CsZn2(BO3)Cl2 in R32, #155, conduction-band electrons; HSE06+SOC; thermopower S with 1e+18 carriers/cm³ at room temperature: -398 μV/K; thermopower S with 1e+19 carriers/cm³ at room temperature: -208 μV/K; thermopower S with 1e+20 carriers/cm³ at room temperature: -66 μV/K
Mn3SiO4F2 in Pnma, #62; r²SCAN+U; vibrational Helmholtz energy A_vib at 50 K: 66 meV atom⁻¹; vibrational Helmholtz energy A_vib at 100 K: 64 meV atom⁻¹; vibrational Helmholtz energy A_vib at 200 K: 55 meV atom⁻¹; vibrational Helmholtz energy A_vib at 298 K: 37 meV atom⁻¹; vibrational Helmholtz energy A_vib at 600 K: -53 meV atom⁻¹; vibrational Helmholtz energy A_vib at 1000 K: -228 meV atom⁻¹